Calculated properties

r2SCAN+rVV10 gives C₄H₄AlI₃N₂ (P-1) a volume of 19.1 Å³/atom.

DFT (r2SCAN) predicts that LaNi₃Pd₂ (P6/mmm) has a volume of 16.0 Å³/atom.